First-principles data

compound	symmetry	functional	result
Mg1 Si1 Te3	C2/m, no. 12	vdW-DF3-opt2	volume of the conventional unit cell 669.2 Å³; number of atoms in the cell 20
Hf1 Se4 Zr1	P21/m, no. 11	vdW-DF-cx	volume of the conventional unit cell 274.9 Å³; number of formula units Z 2
Li4Rh2CdPb	R3m	MACE-MPA-0 (machine-learned potential)	volume of the conventional unit cell (hexagonal axes) 390.6 Å³; number of atoms in the cell 24
Zn2GeTe4	C2	DFT (PBEsol)	volume of the conventional unit cell 403.7 Å³; number of formula units Z 2